- SrScPt2Zn in F222: PET-MAD-S 1.6 (machine-learned potential) cell volume 423.4 Å³, number of formula units Z 4
- CdAu₃ in I4/mmm: PBEsol conventional cell volume (8 atoms) 140.0 Å³
- scheelite-type WBaO₄: PET-OMat-S (machine-learned potential) unit cell volume 424.3 Å³, number of atoms in the cell 24, volume per atom 17.68 Å³
- MoCrO₆ in P4mm: PET-OMat-S (machine-learned potential) cell volume (8 atoms) 116.9 Å³